compound & symmetry & theory & J$_s$ [T] & P(E$_F$) [%] \\
\hline
BiSc$_2$ & I4/mmm, tetragonal & r2SCAN meta-GGA & 0.26 & 44 \\